Calculated properties

Compound & Symmetry & Theory & Result \\
\hline
tetragonal ScZr$_{12}$Zn$_3$ & P4/mmm, no. 123 & r²SCAN & interband part of Im ε(ω) at a photon energy of 0.5 eV 97; interband part of Im ε(ω) at a photon energy of 0.75 eV 75; interband part of Im ε(ω) at a photon energy of 1 eV 55; interband part of Im ε(ω) at a photon energy of 1.25 eV 43; interband part of Im ε(ω) at a photon energy of 1.5 eV 35; interband part of Im ε(ω) at a photon energy of 2 eV 21 \\
CuNiRhS4 & Imma & r²SCAN & interband part of Im ε(ω) at a photon energy of 3 eV 15; interband part of Im ε(ω) at a photon energy of 5 eV 5.9 \\
MgZn3Al12 & P4/mmm & r²SCAN & interband part of Im ε(ω) at a photon energy of 0.5 eV 128; interband part of Im ε(ω) at a photon energy of 0.75 eV 73; interband part of Im ε(ω) at a photon energy of 1 eV 31; interband part of Im ε(ω) at a photon energy of 1.25 eV 21; interband part of Im ε(ω) at a photon energy of 1.5 eV 21; interband part of Im ε(ω) at a photon energy of 2 eV 37 \\
orthorhombic Ag$_3$ZnAl$_4$ & Immm, no. 71 & r²SCAN & interband part of Im ε(ω) at a photon energy of 3 eV 15; interband part of Im ε(ω) at a photon energy of 5 eV 2.6 \\